Computed values

| Formula | Space group | Functional | Result |
|---|---|---|---|
| CdGa₇ | Fm3̄m | GAM | unit cell volume 601.2 Å³; number of atoms in the cell 32 |
| InS | P6₃mc | PET-OMat-S (machine-learned potential) | unit cell volume (Z = 2) 116.1 Å³ |
| Sc5Te6 | C2/m | r2SCAN+rVV10 | unit cell volume 590.9 Å³; number of formula units Z 2 |
| Ge6As4SbP | Cm | r2SCAN+D3(BJ) | cell volume 570.2 Å³; number of atoms in the cell 24 |
| CdHgSTe | Pmm2 | Stillinger-Weber (force field) | unit-cell volume 116.3 Å³; number of formula units Z 1; volume per atom 29.07 Å³ |
| Zn₄Bi₂S | P4/mmm | PBEsol | unit cell volume 167.7 Å³; number of atoms in the cell 7 |
| Ni₅AuSn₆ | R3̄ | PBEsol | conventional cell volume (hexagonal axes, 36 atoms) 634.3 Å³ |
| LaGaOSe₂ | Pca2₁ | PBEsol | conventional cell volume 424.7 Å³; number of formula units Z 4 |